Simulation summary

r2SCAN gives TlScF4 (C2/c) an electron mass parallel to the b-axis of 0.71 m0, an effective mass mn* for electrons 5° away from the c axis of 1.0 m0 and an electron eff. mass (5° off the (100) normal) of 2.6 m0.